DFT results

formula & method & remark & Allen-Feldman thermal conductivity at 300 K [W/m-K] & 300 K thermal diffusivity [mm²/s] \\
\hline
amorphous H49C40B11 at 1.324 g/cm³ & r2SCAN+rVV10 & a learned potential made the glass; this method failed its lab check; its conductivities tend to be low & 0.563 & 0.331 \\
amorphous Nb69Ti31 oxide & r2SCAN+rVV10 & a learned potential made the glass; this method failed its lab check; its conductivities tend to be low & 0.854 & 0.386 \\
Si₀.₈₇Al₀.₁₃O₁.₃₆N₀.₃₈₄ glass & r2SCAN+rVV10 & a learned potential made the glass; this method failed its lab check; its conductivities tend to be low & 0.997 & 0.543 \\
26.6In₂O₃·38SiO₂·17.7MgO·17.7ZnO glass & r2SCAN+rVV10 & a learned potential made the glass; this method failed its lab check; its conductivities tend to be low & 0.679 & 0.290 \\
B₃₇N₃₁H₃₂ glass (2.618 g/cm3) & r2SCAN+rVV10 & a learned potential made the glass; the glass is under strong stress; this method failed its lab check; its conductivities tend to be low & 1.67 & 0.704 \\
Hf₀.₆₇Y₀.₃₃O₁.₂₈₉N₀.₃₆₄ glass & r2SCAN+rVV10 & a learned potential made the glass; this method failed its lab check; its conductivities tend to be low & 0.805 & 0.337 \\
18.3Ta₂O₅·33.1HfO₂·24.9TiO₂·23.7GeO₂ glass & r2SCAN+rVV10 & a learned potential made the glass; this method failed its lab check; its conductivities tend to be low & 0.700 & 0.305 \\
amorphous Si28Sr26Al23Zr23 oxide & r2SCAN+rVV10 & a learned potential made the glass; this method failed its lab check; its conductivities tend to be low & 0.701 & 0.340 \\